DFT results

PET-OMAD-S (machine-learned potential) gives Si2GeSn [Pmm2] a unit cell volume of 95.49 Å³ and a number of atoms in the cell of 4.
GGA-PBEsol predicts that MgLi5Mn3Ni3 [Imm2, no. 44] has a cell volume V of 308.2 Å³ and a number of atoms in the cell of 24.
GGA-PBEsol gives La3Y2LuSb3Bi3 [Cm] a unit-cell volume (Z = 2) of 758.2 Å³.
GGA-PBEsol predicts that La2GaFeO6 [R-3, no. 148] (remark: not the ground state) has a unit-cell volume (hexagonal axes) of 355.3 Å³ and a number of formula units Z of 3.
GGA-PBEsol predicts that BAl4As3Sb2 [Cm, no. 8] has a volume of the conventional unit cell (Z = 2) of 471.5 Å³.
r²SCAN gives AgAuSn [R-3m, no. 166] a unit cell volume (hexagonal axes, 18 atoms) of 392.2 Å³.
GGA-PBEsol predicts that UAsSe [I4/mmm, no. 139] has a unit cell volume of 249.8 Å³ and a number of atoms in the cell of 12.
r²SCAN predicts that Sc5Ru4Au [P4/mmm, no. 123] has a cell volume of 168.6 Å³ and a number of formula units Z of 1.
SevenNet-l3i5 (machine-learned potential) gives Hf6PtAl2 [P-62m, no. 189] a unit cell volume of 183.4 Å³ and a number of atoms in the cell of 9.
r²SCAN gives BaLa3Ga5Al [Amm2, no. 38] a unit-cell volume (20 atoms) of 549.6 Å³.
r²SCAN predicts that Chevrel phase CaMo6S8 has a unit cell volume (hexagonal axes) of 838.8 Å³ and a number of atoms in the cell of 45.
r²SCAN gives GaScN2 [C2/m, no. 12] a conventional cell volume of 251.6 Å³, a number of formula units Z of 6 and a volume per atom of 10.48 Å³.
EAM (force field) gives L11 NiCu [R-3m] a volume of the conventional unit cell (hexagonal axes, 6 atoms) of 67.95 Å³ and a volume per atom of 11.33 Å³.
GGA-PBEsol predicts that TaMoRhPt [Pmmm, no. 47] has a cell volume V (4 atoms) of 60.25 Å³ and a volume per atom of 15.06 Å³.
r2SCAN+rVV10 gives Ga2MoO6 [P4_2/mnm, no. 136] a unit cell volume of 184.3 Å³ and a number of atoms in the cell of 18.
DFT-LDA predicts that NaBrF2 [P6_3/mmc, no. 194] has a unit-cell volume (Z = 2) of 134.4 Å³.
GGA-PBEsol gives Ge4Sn2S4TeSe [Cm] a cell volume V of 536.9 Å³ and a number of formula units Z of 2.
GGA-PBEsol gives Ta5Pt [Cmmm] a unit cell volume (Z = 2) of 205.1 Å³.
GGA-PBEsol gives CoNiGeSi [Pmc21] a unit cell volume (8 atoms) of 97.98 Å³.
r²SCAN gives NiAgIn4 [P4/mmm, no. 123] a unit cell volume (6 atoms) of 129.7 Å³.
N12 gives BaPbW2O8 [I-4m2, no. 119] a unit cell volume of 435.7 Å³ and a number of formula units Z of 2.
HSE gives La2YMoO6 [P1] (remark: not the ground state) a conventional cell volume of 310.0 Å³, a number of atoms in the cell of 20 and a volume per atom of 15.50 Å³.
GGA-PBEsol predicts that Ca2Pd3Bi4 [I4/mmm, no. 139] has a unit cell volume (Z = 4) of 888.5 Å³.
GGA-PBEsol predicts that Ti4Pt4Ge3Si [Pmm2, no. 25] has a conventional cell volume of 205.3 Å³, a number of formula units Z of 1 and a volume per atom of 17.11 Å³.